SnHfSe2Te2 (P-3m1, #164) by rVV10 => unit cell volume 174.9 Å³, number of formula units Z 1
BaNd2CuO5 (P4/mbm) by r²SCAN+rVV10 => unit cell volume 260.1 Å³, number of formula units Z 2, volume per atom 14.45 Å³
WCrIr6 (P4/mmm) by r2SCAN => unit cell volume 114.1 Å³, number of formula units Z 1
BiAsSeTe2 (R3m, #160) by LDA => unit cell volume (hexagonal axes, 15 atoms) 415.9 Å³
Cd3Y3Au2Ag (P-62m) by HSE06 => unit cell volume (9 atoms) 206.2 Å³, volume per atom 22.92 Å³
HgMgSeTe (Pmm2, #25) by LAK => unit cell volume 129.8 Å³, number of formula units Z 1, volume per atom 32.44 Å³
Sc2Ru3In intermetallic (Cmmm, #65) by PET-OMAD-S (machine-learned potential) => unit cell volume 191.5 Å³, number of atoms in the cell 12
titanium indium carbide Ti2In5C (P-3m1, #164) by r2SCAN => unit cell volume (Z = 1) 162.1 Å³, volume per atom 20.26 Å³